First-principles data

## Cs2F6Nb (space group P-3m1)
HSE06 with independent particles results
electronic contribution to the relative permittivity from HSE06 bands at the independent-particle level: 2.35
HSE06 absorption coefficient at 193 nm: 0.361 per μm